Simulation summary

[DFT (r2SCAN)] InPt2GdSi in P4/nmm, No. 129: nearest neighbours (Pt–Si) = 2.31 Å, nearest neighbours (Pt–In) = 2.80 Å, nearest neighbours (Gd–Pt) = 3.16 Å
[r2SCAN+rVV10] ThCs2I2Br4 in I4/mmm, No. 139: nearest neighbours (Th–Br) = 2.82 Å, nearest neighbours (Th–I) = 3.07 Å, nearest neighbours (Cs–I) = 4.01 Å
[DFT (r2SCAN)] IrNb2Ti in Ama2, No. 40: nearest neighbours (Ti–Nb) = 2.54 Å, nearest neighbours (Nb–Nb) = 2.55 Å, nearest neighbours (Nb–Ir) = 2.83 Å
[DFT (r2SCAN)] HgRbClF2 in P4/mmm, No. 123: nearest neighbours (Hg–F) = 2.31 Å, nearest neighbours (Hg–Cl) = 2.60 Å, nearest neighbours (Rb–Cl) = 3.26 Å
[DFT (r2SCAN)] RuTm6O12 in R-3, No. 148: nearest neighbours (Ru–O) = 1.93 Å, nearest neighbours (Tm–O) = 2.15 Å
[DFT (r2SCAN)] MnCaGe2 in P2_1/m, No. 11: nearest neighbours (Mn–Ge) = 2.43 Å, nearest neighbours (Ge–Ge) = 2.50 Å, nearest neighbours (Ca–Ge) = 3.07 Å
[DFT (r2SCAN)] Y3La5 in Pmmm, No. 47: nearest neighbours (La–Y) = 3.70 Å, nearest neighbours (La–La) = 3.71 Å
[r2SCAN+rVV10] SrBaGeSe4 in P2_1/m, No. 11: nearest neighbours (Ge–Se) = 2.34 Å, nearest neighbours (Sr–Se) = 3.13 Å, nearest neighbours (Ba–Se) = 3.26 Å
[DFT (r2SCAN)] Rb2AuHF6 in I4/mmm, No. 139: nearest neighbours (H–F) = 1.15 Å, nearest neighbours (Au–F) = 1.93 Å, nearest neighbours (Rb–F) = 3.01 Å
[DFT (r2SCAN)] Ta3Nb13 in Amm2: nearest neighbours (Nb–Nb) = 2.85 Å, nearest neighbours (Ta–Nb) = 2.86 Å
[r2SCAN+rVV10] C3H5F5N2O2V2 in P2_1, No. 4: nearest neighbours (N–H) = 1.02 Å, nearest neighbours (C–H) = 1.07 Å, nearest neighbours (V–O) = 1.59 Å, nearest neighbours (H–F) = 1.76 Å, nearest neighbours (V–F) = 1.92 Å
[r2SCAN+U] CrSrF5 in P2_12_12_1, No. 19: nearest neighbours (Cr–F) = 1.87 Å, nearest neighbours (Sr–F) = 2.40 Å
[r2SCAN+rVV10] Al2GaTe3 in C2/m, No. 12: nearest neighbours (Ga–Al) = 2.47 Å, nearest neighbours (Al–Al) = 2.55 Å, nearest neighbours (Al–Te) = 2.63 Å
[DFT (r2SCAN)] CuIrMg2 in Fm-3m, No. 225: nearest neighbours (Mg–Cu) = 2.68 Å, nearest neighbours (Mg–Ir) = 2.68 Å
[r2SCAN+U] NiBiO3 in R3, No. 146: nearest neighbours (Ni–O) = 1.94 Å, nearest neighbours (Bi–O) = 2.33 Å
[DFT (r2SCAN)] Sc5S6 in C2/m, No. 12: nearest neighbours (Sc–S) = 2.57 Å
[r2SCAN+rVV10] Mn2MgO8 in P-3m1, No. 164: nearest neighbours (Mn–O) = 1.57 Å, nearest neighbours (Mg–O) = 2.05 Å
[DFT (r2SCAN)] TcLi4H6 in C2/c, No. 15: nearest neighbours (Tc–H) = 1.77 Å, nearest neighbours (Li–H) = 1.98 Å
[DFT (r2SCAN)] AlTa6Si in Pm-3, No. 200: nearest neighbours (Ta–Ta) = 2.56 Å, nearest neighbours (Ta–Si) = 2.87 Å, nearest neighbours (Ta–Al) = 2.88 Å
[DFT (r2SCAN)] Sr3Pt8Ga in R3m: nearest neighbours (Pt–Ga) = 2.65 Å, nearest neighbours (Pt–Pt) = 2.69 Å, nearest neighbours (Sr–Pt) = 3.08 Å
[r2SCAN+rVV10] In2SrSe2S2 in Cccm, No. 66: nearest neighbours (In–S) = 2.45 Å, nearest neighbours (In–Se) = 2.60 Å, nearest neighbours (Sr–S) = 3.16 Å
[DFT (r2SCAN)] PdIr2Fe in R-3m, No. 166: nearest neighbours (Fe–Ir) = 2.58 Å, nearest neighbours (Pd–Pd) = 2.72 Å
[DFT (r2SCAN)] Pt14FeV in P4/mmm, No. 123: nearest neighbours (V–Pt) = 2.71 Å, nearest neighbours (Fe–Pt) = 2.72 Å, nearest neighbours (Pt–Pt) = 2.72 Å
[r2SCAN+rVV10] Ca4Sb3 in I-43d, No. 220: nearest neighbours (Ca–Sb) = 3.17 Å
[DFT (r2SCAN)] AgZrSi in P-6m2, No. 187: nearest neighbours (Ag–Si) = 2.50 Å, nearest neighbours (Zr–Ag) = 2.98 Å
[DFT (r2SCAN)] CaPdAuGa2 in P4/nmm: nearest neighbours (Pd–Ga) = 2.51 Å, nearest neighbours (Au–Ga) = 2.54 Å, nearest neighbours (Ca–Au) = 3.17 Å
[DFT (r2SCAN)] Sn2Ag2HfSc in P3m1, No. 156: nearest neighbours (Ag–Sn) = 2.72 Å, nearest neighbours (Hf–Ag) = 2.95 Å, nearest neighbours (Sc–Ag) = 2.97 Å
[DFT (r2SCAN)] RuSnLi4O6 in C2, No. 5: nearest neighbours (Ru–O) = 1.98 Å, nearest neighbours (Li–O) = 2.05 Å, nearest neighbours (Sn–O) = 2.06 Å
[DFT (r2SCAN)] Ca8NiPd2 in Cm: nearest neighbours (Ca–Pd) = 2.88 Å, nearest neighbours (Ca–Ni) = 2.93 Å
[DFT (r2SCAN)] ScPdP in P-62m: nearest neighbours (Pd–P) = 2.46 Å, nearest neighbours (Sc–P) = 2.67 Å
[r2SCAN+rVV10] AuBa2P2 in C2/m, No. 12: nearest neighbours (P–P) = 2.27 Å, nearest neighbours (Au–P) = 2.51 Å, nearest neighbours (Ba–P) = 3.25 Å
[DFT (r2SCAN)] Pt5Rh7 in C2/m, No. 12: nearest neighbours (Rh–Pt) = 2.70 Å, nearest neighbours (Rh–Rh) = 2.70 Å